* orthorhombic HfZr2PtAu2Al3 [No. 38]: PET-OMAD-S (machine-learned potential) cell volume V (18 atoms) 320.5 Å³
* Rb2PdBr4 [I4/mmm]: GGA-PBEsol cell volume V 511.2 Å³, number of atoms in the cell 14